compound	symmetry	case	method	remark	result
YCe2Rb3Te6	C2/m	for T = 600 K	r2SCAN+rVV10	-	lattice thermal conductivity within one 100 nm grain (a) 1.2 W/(m K); lattice thermal conductivity within one 100 nm grain (b) 1.1 W/(m K); lattice thermal conductivity within one 100 nm grain (c) 0.81 W/(m K)
Cr3P2O8	P21/c	for T = 600 K	r2SCAN+U	-	lattice thermal conductivity within one 100 nm grain (a) 2.4 W/(m K); lattice thermal conductivity within one 100 nm grain (b) 2.4 W/(m K); lattice thermal conductivity within one 100 nm grain (c) 2.8 W/(m K)
AlTe	C2/m	for T = 600 K	r2SCAN+rVV10	-	lattice thermal conductivity within one 100 nm grain (a) 0.64 W/(m K); lattice thermal conductivity within one 100 nm grain (b) 4.0 W/(m K); lattice thermal conductivity within one 100 nm grain (c) 0.84 W/(m K)
IrNa3O4	Cmmm	for T = 300 K	DFT (r2SCAN)	-	lattice thermal conductivity within one 100 nm grain (a) 3.5 W/(m K); lattice thermal conductivity within one 100 nm grain (b) 3.4 W/(m K); lattice thermal conductivity within one 100 nm grain (c) 12 W/(m K)
MnSrSbO6	P312	for T = 600 K	r2SCAN+U	-	lattice thermal conductivity within one 100 nm grain (a) 1.6 W/(m K); lattice thermal conductivity within one 100 nm grain (b) 1.6 W/(m K); lattice thermal conductivity within one 100 nm grain (c) 1.1 W/(m K)
Ba3ZnB5O10(PO4)	Pmn21	at 600 K	DFT (r2SCAN)	-	lattice thermal conductivity within one 100 nm grain (a) 1.3 W/(m K); lattice thermal conductivity within one 100 nm grain (b) 0.82 W/(m K); lattice thermal conductivity within one 100 nm grain (c) 1.0 W/(m K)
In7Te10	R32	for T = 600 K	r2SCAN+rVV10	-	lattice thermal conductivity within one 100 nm grain (a) 0.21 W/(m K); lattice thermal conductivity within one 100 nm grain (b) 0.21 W/(m K); lattice thermal conductivity within one 100 nm grain (c) 0.32 W/(m K)
KNiGa2(PO4)3·2H2O	C2/c	for T = 300 K	r2SCAN+U	-	lattice thermal conductivity within one 100 nm grain (c) 1.5 W/(m K)
Bi8K2Se13	C2/m	for T = 300 K	r2SCAN+rVV10	-	lattice thermal conductivity within one 100 nm grain (a) 0.61 W/(m K); lattice thermal conductivity within one 100 nm grain (b) 1.3 W/(m K); lattice thermal conductivity within one 100 nm grain (c) 0.39 W/(m K)
Ho2Na2B2TeO10	P21/c	for T = 300 K	DFT (r2SCAN)	-	lattice thermal conductivity within one 100 nm grain (a) 2.0 W/(m K); lattice thermal conductivity within one 100 nm grain (b) 2.3 W/(m K); lattice thermal conductivity within one 100 nm grain (c) 3.1 W/(m K)
AgSrF4	I4/mcm	for T = 300 K	DFT (r2SCAN)	-	lattice thermal conductivity within one 100 nm grain (a) 2.0 W/(m K); lattice thermal conductivity within one 100 nm grain (b) 2.0 W/(m K); lattice thermal conductivity within one 100 nm grain (c) 2.6 W/(m K)
Mo2O3	R-3c	for T = 600 K	r2SCAN+U	-	lattice thermal conductivity within one 100 nm grain (a) 7.0 W/(m K); lattice thermal conductivity within one 100 nm grain (b) 7.0 W/(m K); lattice thermal conductivity within one 100 nm grain (c) 11 W/(m K)
CeSF	P4/nmm	for T = 300 K	DFT (r2SCAN)	-	lattice thermal conductivity within one 100 nm grain (a) 3.6 W/(m K); lattice thermal conductivity within one 100 nm grain (b) 3.6 W/(m K); lattice thermal conductivity within one 100 nm grain (c) 3.1 W/(m K)
InGaVF6	P312	at 300 K	r2SCAN+U	-	lattice thermal conductivity within one 100 nm grain (a) 1.3 W/(m K); lattice thermal conductivity within one 100 nm grain (b) 1.3 W/(m K); lattice thermal conductivity within one 100 nm grain (c) 0.46 W/(m K)
GaInMgSe4	I-4	for T = 300 K	r2SCAN+rVV10	-	lattice thermal conductivity within one 100 nm grain (a) 2.8 W/(m K); lattice thermal conductivity within one 100 nm grain (b) 2.8 W/(m K); lattice thermal conductivity within one 100 nm grain (c) 3.1 W/(m K)
GaSnO(BO3)	Pnma	at 300 K	DFT (r2SCAN)	-	lattice thermal conductivity within one 100 nm grain (a) 2.7 W/(m K); lattice thermal conductivity within one 100 nm grain (b) 4.7 W/(m K); lattice thermal conductivity within one 100 nm grain (c) 2.5 W/(m K)
α-Hf2O9P2	-	for T = 300 K	DFT (r2SCAN)	-	lattice thermal conductivity within one 100 nm grain (a) 2.8 W/(m K); lattice thermal conductivity within one 100 nm grain (b) 6.5 W/(m K); lattice thermal conductivity within one 100 nm grain (c) 2.0 W/(m K)
SnIn4MgS8	R3m	for T = 300 K	DFT (r2SCAN)	metallic, and in good metals electrons carry most of the heat; the lattice part leaves out scattering by electrons, so may be too high	lattice thermal conductivity within one 100 nm grain (a) 1.4 W/(m K); lattice thermal conductivity within one 100 nm grain (b) 1.4 W/(m K); lattice thermal conductivity within one 100 nm grain (c) 1.5 W/(m K)
WZnMg2N4	I-42m	for T = 600 K	DFT (r2SCAN)	-	lattice thermal conductivity within one 100 nm grain (a) 10 W/(m K); lattice thermal conductivity within one 100 nm grain (b) 10 W/(m K); lattice thermal conductivity within one 100 nm grain (c) 7.2 W/(m K)
RhLa6O12	R-3	for T = 300 K	DFT (r2SCAN)	-	lattice thermal conductivity within one 100 nm grain (a) 2.3 W/(m K); lattice thermal conductivity within one 100 nm grain (b) 2.3 W/(m K); lattice thermal conductivity within one 100 nm grain (c) 2.6 W/(m K)
Cr(BF4)2	C2/c	at 300 K	r2SCAN+U	-	lattice thermal conductivity within one 100 nm grain (a) 0.89 W/(m K); lattice thermal conductivity within one 100 nm grain (b) 0.56 W/(m K); lattice thermal conductivity within one 100 nm grain (c) 0.93 W/(m K)
WFe2Ba3O9	P-3m1	for T = 600 K	r2SCAN+U	-	lattice thermal conductivity within one 100 nm grain (a) 2.2 W/(m K); lattice thermal conductivity within one 100 nm grain (b) 2.2 W/(m K); lattice thermal conductivity within one 100 nm grain (c) 2.4 W/(m K)
orthorhombic FeLuO3	Pnma	for T = 600 K	r2SCAN+U	-	lattice thermal conductivity within one 100 nm grain (a) 2.1 W/(m K); lattice thermal conductivity within one 100 nm grain (b) 2.0 W/(m K); lattice thermal conductivity within one 100 nm grain (c) 2.1 W/(m K)
Ge3O4	Pbam	for T = 300 K	DFT (r2SCAN)	-	lattice thermal conductivity within one 100 nm grain (a) 4.0 W/(m K); lattice thermal conductivity within one 100 nm grain (b) 2.6 W/(m K); lattice thermal conductivity within one 100 nm grain (c) 15 W/(m K)
ordered Mg0.25Zn0.75S	Pm	for T = 600 K	DFT (r2SCAN)	-	lattice thermal conductivity within one 100 nm grain (a) 3.5 W/(m K); lattice thermal conductivity within one 100 nm grain (b) 4.3 W/(m K); lattice thermal conductivity within one 100 nm grain (c) 3.3 W/(m K)
Al2Fe3Si3	P-1	for T = 300 K	DFT (r2SCAN)	-	lattice thermal conductivity within one 100 nm grain (a) 7.0 W/(m K); lattice thermal conductivity within one 100 nm grain (b) 7.6 W/(m K); lattice thermal conductivity within one 100 nm grain (c) 6.7 W/(m K)
CrGaPt2O8	Cmmm	for T = 600 K	DFT (r2SCAN)	metallic, and in good metals electrons carry most of the heat; the lattice part leaves out scattering by electrons, so may be too high	lattice thermal conductivity within one 100 nm grain (a) 7.8 W/(m K); lattice thermal conductivity within one 100 nm grain (b) 6.1 W/(m K); lattice thermal conductivity within one 100 nm grain (c) 15 W/(m K)
Pb2(BO3)Br	P321	at 300 K	DFT (r2SCAN)	-	lattice thermal conductivity within one 100 nm grain (a) 0.97 W/(m K); lattice thermal conductivity within one 100 nm grain (b) 0.97 W/(m K); lattice thermal conductivity within one 100 nm grain (c) 0.50 W/(m K)
EuRbSiS4	P212121	for T = 300 K	r2SCAN+rVV10	-	lattice thermal conductivity within one 100 nm grain (a) 0.71 W/(m K); lattice thermal conductivity within one 100 nm grain (b) 0.85 W/(m K); lattice thermal conductivity within one 100 nm grain (c) 0.35 W/(m K)
RhNiF6	R-3	for T = 300 K	r2SCAN+U	-	lattice thermal conductivity within one 100 nm grain (a) 6.5 W/(m K); lattice thermal conductivity within one 100 nm grain (b) 6.5 W/(m K); lattice thermal conductivity within one 100 nm grain (c) 9.0 W/(m K)
C8H4CuN4NiS4	P42/mmc	for T = 300 K	r2SCAN+rVV10	-	lattice thermal conductivity within one 100 nm grain (a) 1.3 W/(m K); lattice thermal conductivity within one 100 nm grain (b) 1.3 W/(m K)
Ni2Co(PO4)2	P21	at 300 K	r2SCAN+U	-	lattice thermal conductivity within one 100 nm grain (a) 3.4 W/(m K); lattice thermal conductivity within one 100 nm grain (b) 5.2 W/(m K); lattice thermal conductivity within one 100 nm grain (c) 3.5 W/(m K)